Simulation summary

Compound; Symmetry; Method; Result
Ba₃Pt₈Sn; R3m; r²SCAN; "Ba 5p electron count per atom (filled states) 5.9; band center ε_5p − E_F of occupied Ba states -13.29 eV; Pt 5d electron count per atom (filled states) 9.1; band center ε_5d − E_F of occupied Pt states -3.02 eV; Sn 5s electron count per atom (filled states) 1.7; band center ε_5s − E_F of occupied Sn states -7.07 eV"
ReAlSi; P4/nmm; r²SCAN; "Re 5d electron count per atom (filled states) 6.4; centre of gravity of the occupied Re 5d states with respect to the top of the valence band -3.12 eV; Al 3p electron count per atom (filled states) 2.2; centre of gravity of the occupied Al 3p states with respect to the top of the valence band -4.60 eV; Si 3p electron count per atom (filled states) 2.7; centre of gravity of the occupied Si 3p states with respect to the top of the valence band -5.16 eV"
LaNbO₃(TeO₃); P1̄; r²SCAN; "La 5d electron count per atom (filled states) 1.1; centre of gravity of the occupied La 5d states with respect to the top of the valence band -3.00 eV; La 4f electron count per atom (filled states) 0.2; centre of gravity of the occupied La 4f states with respect to the top of the valence band -2.05 eV; Nb 4d electron count per atom (filled states) 2.6; centre of gravity of the occupied Nb 4d states with respect to the top of the valence band -3.31 eV"
Ba₂HfTcO₆; Fm3̄m; r²SCAN; "Ba 5p electron count per atom (filled states) 5.9; centre of gravity of the occupied Ba 5p states with respect to the top of the valence band -11.96 eV; Hf 5d electron count per atom (filled states) 1.8; centre of gravity of the occupied Hf 5d states with respect to the top of the valence band -4.43 eV; Tc 4d electron count per atom (filled states) 4.8; centre of gravity of the occupied Tc 4d states with respect to the top of the valence band -3.58 eV"